{"formula": "rutile TiO₂", "xc": "QSGW with the vertex", "quasiparticle band gap from QSGW including vertex corrections [eV]": 3.79, "lowest direct QP bandgap (QSGW incl. vertex correction) [eV]": 3.84, "measured": "band gap = 3.0 eV (rutile), smallest direct gap = 3.2 eV (rutile)"}
{"formula": "Mg₃CdTeS₃", "sg": "R3m, No. 160", "case": "-0.5% uniaxial strain along [11-20]", "xc": "PBEsol", "atomic volume [A^3/atom]": 25.4}
{"formula": "ferroelectric LiNbO₃", "sg": "R3c, No. 161", "xc": "RPBE", "enthalpy of formation [eV atom⁻¹]": -2.42, "measured": "formation enthalpy = -1365.2 kJ/mol (hexagonal, 298 K)"}
{"formula": "Co2FeGa", "sg": "Fm-3m", "xc": "PBEsol", "density [g/cm3]": 9.044, "average nearest-neighbour interatomic distance [Å]": 2.439, "lattice parameter along the a axis [Å]": 5.634, "average nearest-neighbor distance around Ga (CN = 8) [Å]": 2.439, "measured": "a = 5.737 Å (298 K)"}
{"formula": "Pt₇InAs₂", "sg": "I4/mmm, No. 139", "xc": "r2SCAN", "N(EF) [per eV per atom]": 0.28}
{"formula": "ordered Mg₀.₇₅Hg₀.₂₅S", "sg": "P4̄3m, No. 215", "case": "fluorine at the sulfur position, in the growth that favours it most", "xc": "r²SCAN with HSE06 band edges", "formation energy at the VBM for charge state +1 [eV]": -0.25, "formation energy at the VBM for charge state 0 [eV]": 2.30, "formation energy at the VBM for charge state -1 [eV]": 4.25}
{"formula": "Ti10ON", "sg": "P-1", "xc": "HSE06", "electronic DOS in a window of about ±0.4 eV centered on the Fermi energy [states/eV per atom]": 0.458}
{"formula": "tetragonal MoO₂(100)/wurtz-stannite Cu₂MgSiS₄(010) junction", "xc": "r²SCAN+rVV10", "shortest nearest-neighbour distance across the interface [Å]": 2.02, "dipole-induced potential shift at the interface [eV]": 0.640}
{"formula": "PtCo4Ni3", "sg": "Pmm2", "xc": "HISS", "calculated bandgap [eV]": 0.00}
{"formula": "Cs2YScS4", "sg": "P-3m1", "xc": "PBEsol", "elastic stiffness coefficient c33 [GPa]": 100.0, "elastic stiffness coefficient c44 [GPa]": 27.70, "Poisson's ratio (Voigt–Reuss–Hill average)": 0.252, "isotropic aggregate VP [km/s]": 4.537, "polycrystalline transverse sound velocity [km/s]": 2.613, "elastic Debye temperature θD [K]": 290.6}
{"formula": "V₄Cr", "sg": "R3̄m, No. 166", "case": "+1.5% shear strain between [11-20] and [0001]", "xc": "r2SCAN", "electronic DOS in a window of about ±0.2 eV centered on the Fermi energy [states/eV per atom]": 1.313, "strain energy Es [meV per atom]": 0.584, "shearing stress [GPa]": 1.016}
{"formula": "BaZn₂(AsO₄)₂", "sg": "P2₁/c, No. 14", "case": "missing oxygen atom, site 4e at 0.44 0.64 0.62, in the growth that favours it most", "xc": "r²SCAN with HSE06 band edges", "remark": "further charges may be stable", "defect formation energy at mid-gap [eV]": 1.08}
{"formula": "CaSiO₃", "sg": "Imma, No. 74", "xc": "r²SCAN with spin–orbit coupling", "r2SCAN band gap with spin-orbit coupling [eV]": 5.02}
{"formula": "In3AsSe6", "sg": "P-1", "case": "Sn on In's site, site 2i at 0.04 0.17 0.12", "xc": "r²SCAN+rVV10 with HSE06 band edges", "unpaired-electron count n_unp at a net charge of +1": 0.00, "unpaired-electron count n_unp at a net charge of 0": 1, "unpaired-electron count n_unp at a net charge of -1": 0.00}
{"formula": "ordered SnTe₀.₇₅Se₀.₂₅", "sg": "Cmmm, No. 65", "xc": "r²SCAN+rVV10", "mean atoms-in-molecules (AIM) charge on Sn [e]": 0.74, "mean atoms-in-molecules (AIM) charge on Te [e]": -0.69, "mean atoms-in-molecules (AIM) charge on Se [e]": -0.90}
{"formula": "tetragonal Nb₅Se₄(110)/cubic LaMg(100) junction, lattice match 2", "xc": "r²SCAN+rVV10", "ideal work of separation (W_sep) [J/m2]": 1.68, "shortest nearest-neighbour distance across the interface [Å]": 2.88, "ΔΦ (Nb₅Se₄ relative to LaMg) [eV]": 1.21}
{"formula": "Ti₆InSb", "sg": "Amm2, No. 38", "xc": "r2SCAN", "density [g/cm3]": 6.05, "signed distance to the hull of all other phases (positive above) [meV per atom]": 4, "cohesive energy Ec [eV atom⁻¹]": 4.45, "DOS(EF) [per eV per atom]": 0.59}
{"formula": "Li₂SmSbS₄", "sg": "P2/m, No. 10", "xc": "r2SCAN", "n-type DOS effective mass [m_e]": 1.2, "300 K effective density of conduction-band states NC [per cm³]": 3.4e+19, "splitting between the lowest and second-lowest conduction bands [eV]": 0.08, "effective mass (holes) [m_e]": 0.37, "density of states effective mass of holes [m_e]": 0.46, "Nv at 300 K [per cm³]": 8e+18}
{"formula": "Ca₂YWO₆", "sg": "P2₁/c, No. 14", "xc": "r²SCAN+U", "distance to the convex hull [meV per atom]": 61, "density [g/cm3]": 5.74}
{"formula": "CrRuAs2", "sg": "Pmn21", "case": "99Ru Mössbauer spectrum", "xc": "r2SCAN", "Ru isomer shift relative to Ru metal [mm/s]": -0.53, "eQV_zz(Ru) [mm/s]": 0.15, "ruthenium electric field gradient (Vzz) [×10²¹ V/m²]": 1.97, "(Vxx − Vyy)/Vzz at the Ru site": 0.99}
{"formula": "CdHg₂S₂Se", "sg": "Cmc2₁, No. 36", "xc": "r2SCAN", "remark": "doubtful: the gap is so narrow that the bands may be inverted", "conduction-band effective mass [m_e]": 0.03}
{"formula": "V₄MnRu", "sg": "P4/mmm, No. 123", "xc": "r2SCAN", "mean atoms-in-molecules (AIM) charge on V [e]": 0.49, "mean atoms-in-molecules (AIM) charge on Mn [e]": -0.66, "mean atoms-in-molecules (AIM) charge on Ru [e]": -1.28}
{"formula": "KBiMn2Cl8", "sg": "P-1", "xc": "r²SCAN+U+rVV10", "splitting between the top valence band and the next same-spin band [eV]": 0.12}
{"formula": "ScTi2SnN", "sg": "P4/mmm", "xc": "r2SCAN", "calculated bandgap [eV]": 0.00}
{"formula": "Nb₂AuC", "sg": "R3̄m, No. 166", "case": "+1.5% biaxial strain in the (10-10) plane", "xc": "r²SCAN+D3(BJ)-ATM+SOC", "electronic DOS in a window of about ±0.2 eV centered on the Fermi energy [states/eV per atom]": 0.499, "mean carrier speed at the Fermi energy [10⁵ m/s]": 4.840, "strain energy Es [meV per atom]": 7.347, "average in-plane stress (tensile positive) [GPa]": 5.258}
{"formula": "C11H10O5", "sg": "P21", "xc": "r²SCAN+rVV10", "hole effective mass along b [m_e]": 2.3, "mh* (∥ a) [m_e]": 9.7}
{"formula": "NaTa₀.₂₅Nb₀.₇₅O₃/SrTiO₃ heterojunction (substrate: NdGaO₃(001))", "xc": "a dielectric-dependent hybrid with spin–orbit coupling", "valence band discontinuity ΔEv (positive if higher in NaTa₀.₂₅Nb₀.₇₅O₃) [eV]": -0.436, "calculated band gap Eg of NaTa₀.₂₅Nb₀.₇₅O₃ [eV]": 3.701, "calculated band gap Eg of SrTiO₃ [eV]": 3.520}
{"formula": "La₄GaAsSe₂", "sg": "P2/m, No. 10", "xc": "r²SCAN+rVV10", "single-crystal elastic constant C11 [GPa]": 109, "single-crystal elastic constant C12 [GPa]": 34.6, "single-crystal elastic constant C13 [GPa]": 47.4, "single-crystal elastic constant C22 [GPa]": 109, "single-crystal elastic constant C23 [GPa]": 51.5, "single-crystal elastic constant C33 [GPa]": 99.7}
{"formula": "beta-TiCu₃", "xc": "BEEF-vdW", "reflectivity R(λ = 589 nm) [%]": 50.13, "refractive index at 589 nm": 2.827, "extinction coefficient at 589 nm": 2.833, "refractive index at 193 nm": 1.216, "extinction coefficient at 193 nm": 2.171}
{"formula": "KSrAsO₄·8H₂O", "sg": "I4₁md, No. 109", "xc": "r2SCAN", "conduction-band effective mass [m_e]": 0.55}
{"formula": "In0.5Ga0.5P/In0.125Ga0.875As on GaAs(001)", "xc": "HSE06 with spin–orbit coupling", "conduction band discontinuity ΔEc (positive if higher in In₀.₁₂₅Ga₀.₈₇₅As) [eV]": -0.324, "valence band discontinuity ΔEv (positive if higher in In₀.₅Ga₀.₅P) [eV]": -0.527, "calculated band gap Eg of In₀.₅Ga₀.₅P [eV]": 1.940, "calculated band gap Eg of In₀.₁₂₅Ga₀.₈₇₅As [eV]": 1.089}
{"formula": "Sn2Se3", "sg": "Pnma", "case": "(101) surface, ending in Sn over half a plane of Se and Se", "xc": "r²SCAN+rVV10", "change in distance of the outermost Sn atoms from the slab midplane on relaxation [Å]": -0.12}